Computed values

formula  space group  functional  unit cell volume [Å³]  number of atoms in the cell
Rb4Mg2SnSi  Amm2  WC  631.5  16